Compound & Space group & Theory & Remark & Result \\
\hline
antifluorite Ca₂Sn & - & LDA & - & unit cell volume 400.1 Å³; number of formula units Z 4; volume per atom 33.34 Å³ \\
Pb2TiSnO6 & Fm-3m & PBEsol & - & unit cell volume 511.4 Å³; number of atoms in the cell 40 \\
LiNbCoAl & P4₂/mmc, #131 & r²SCAN & - & unit cell volume (Z = 2) 107.2 Å³ \\
ZrGe₂Si₃N₈ & C2, #5 & SevenNet-0 (machine-learned potential) & - & unit cell volume 316.4 Å³; number of formula units Z 2; volume per atom 11.30 Å³ \\
BaPtSn₃ & I4mm, #107 & r2SCAN+rVV10 & - & unit cell volume 267.3 Å³; number of atoms in the cell 10; volume per atom 26.73 Å³ \\
MoSbI & P-6m2 & rev-vdW-DF2 & - & unit cell volume 145.1 Å³; number of atoms in the cell 6 \\
TiRuIrGa & F-43m, #216 & r²SCAN & - & unit cell volume 224.7 Å³; number of formula units Z 4 \\
Ba2YGaTe5 & Cmc21 & r2SCAN+rVV10 & - & unit cell volume (Z = 4) 1274 Å³ \\
Rb₃KAu₂Sb₂ & Pm, #6 & r²SCAN & - & unit cell volume 295.8 Å³; number of formula units Z 1 \\
CsTlC₄O₄ & I-4m2, #119 & r²SCAN & - & unit cell volume 375.2 Å³; number of formula units Z 2 \\
RuNiAl₂ & Fm-3m, #225 & optB88-vdW & - & unit cell volume 205.5 Å³; number of atoms in the cell 16 \\
CaZnO₂ & Pnma, #62 & r2SCAN+rVV10 & - & unit cell volume 187.7 Å³; number of formula units Z 4 \\
MnFePtNi & Pmmm, #47 & MACE-MPA-0 (machine-learned potential) & - & unit cell volume (Z = 1) 52.45 Å³; volume per atom 13.11 Å³ \\
BaSrCuSi₂O₇ & P2₁, #4 & MACE-MPA-0 (machine-learned potential) & - & unit cell volume 362.0 Å³; number of atoms in the cell 24 \\
Ra₂GdOsO₆ & Fm-3m, #225 & r²SCAN & - & unit cell volume 617.6 Å³; number of atoms in the cell 40 \\
TlAuP2 & R3m & MACE-MPA-0 (machine-learned potential) & - & unit cell volume (hexagonal axes) 295.5 Å³; number of formula units Z 3; volume per atom 24.63 Å³ \\
ferroelectric LiNbO₃ & - & r²SCAN & - & unit cell volume (hexagonal axes) 317.4 Å³; number of atoms in the cell 30 \\
MgPtGa & P-6m2, #187 & SCAN+rVV10 & - & unit cell volume (3 atoms) 47.24 Å³ \\
B1 NaH & - & rev-vdW-DF2 & - & unit cell volume (8 atoms) 111.4 Å³; volume per atom 13.92 Å³ \\
ordered Cd₀.₅Hg₀.₅As₂ & F222, #22 & PET-OMAD-S (machine-learned potential) & - & unit cell volume (24 atoms) 601.8 Å³; volume per atom 25.08 Å³ \\
BaLaFe2O6 & P4/mmm & r2SCAN+U & - & unit cell volume 122.0 Å³; number of atoms in the cell 10 \\
Ti₅CrMn₆ & Immm, #71 & r²SCAN & - & unit cell volume 302.5 Å³; number of atoms in the cell 24 \\
TiCuCoAl & F-43m, #216 & HSE06 & doubtful: a missing or small moment may come from starting with too little spin, or none & unit cell volume 202.9 Å³; number of atoms in the cell 16 \\
Ti₂Ga₃Al₄ & C2/m, #12 & r²SCAN & - & unit cell volume 283.5 Å³; number of atoms in the cell 18 \\
Pb₂BiSn₂PTe₄ & Cm, #8 & r²SCAN & - & unit cell volume (20 atoms) 643.0 Å³; volume per atom 32.15 Å³ \\
Mg₂PtCu & P4/mmm, #123 & r²SCAN & - & unit cell volume (Z = 1) 61.36 Å³ \\
CSi5 & P3m1 & LDA & - & unit cell volume 96.82 Å³; number of atoms in the cell 6; volume per atom 16.14 Å³ \\
Pd3NiGeSi3 & Pm & PW91 & - & unit cell volume 119.5 Å³; number of formula units Z 1; volume per atom 14.94 Å³ \\
BaYCuS₃ & Cmcm, #63 & optPBE-vdW & - & unit cell volume 562.2 Å³; number of atoms in the cell 24 \\
HfZr3N4 & R-3m & r²SCAN & - & unit cell volume (hexagonal axes) 286.6 Å³; number of formula units Z 3 \\
InB₃N₄ & P-43m, #215 & rSCAN & - & unit cell volume (Z = 1) 64.24 Å³ \\
LaIrSiP & P4/nmm & LDA & - & unit cell volume 152.4 Å³; number of atoms in the cell 8 \\